Y6Mg23Cu (space group Fm-3m) by DFT-r2SCAN → unit cell volume 2922 Å³, number of atoms in the cell 120, volume per atom 24.35 Å³
α-GeTe (space group R3m, No. 160) by DFT-r2SCAN → unit cell volume (hexagonal axes) 167.9 Å³, number of formula units Z 3
trigonal Fe2PdAl3 (space group P-3m1, No. 164) by EAM (force field) → unit cell volume 84.51 Å³, number of atoms in the cell 6
cubic BeCl2 (space group P-43n, No. 218) by r²SCAN0 → unit cell volume 1876 Å³, number of atoms in the cell 72
ZnTe (space group P63mc) by DFT-r2SCAN → unit cell volume (Z = 6) 342.9 Å³
InBPAs (space group R3m) by DFT-r2SCAN → unit cell volume (hexagonal axes, Z = 3) 223.5 Å³
hexagonal Ti4AlGeN2 (space group P-6m2, No. 187) by PET-OMat-S (machine-learned potential) → unit cell volume (Z = 1) 104.9 Å³
tetragonal CuTl3As2Se2 (space group P-4m2, No. 115) by DFT-r2SCAN → unit cell volume 225.9 Å³, number of formula units Z 1, volume per atom 28.24 Å³
rhombohedral Ca4Ga2As2S3 (space group R-3m, No. 166) by DFT-r2SCAN → unit cell volume (hexagonal axes, 33 atoms) 758.7 Å³, volume per atom 22.99 Å³
β-Ge3N4 (space group P63/m) by PBE+D3(BJ) → unit cell volume 176.5 Å³, number of formula units Z 2
hexagonal CsCaCO3F (space group P-6m2, No. 187) by DFT-PBEsol → unit cell volume 111.0 Å³, number of atoms in the cell 7, volume per atom 15.86 Å³
Al3P2As (space group P3m1) by PET-MAD-S 1.6 (machine-learned potential) → unit cell volume 127.8 Å³, number of formula units Z 1